Simulation summary

Formula	Space group	Functional	Unit cell volume (Z = 2) [Å³]
orthorhombic HfRh<sub>3</sub>Sc<sub>2</sub>Si<sub>3</sub>	Amm2	DFT-r2SCAN	281.7